We ran r2SCAN, with independent particles on CuRh2Te4 (C2/m) and found that its film's extinction coefficient k at 365 nm is 2.07 and its film's refractive index n at 365 nm is 1.88.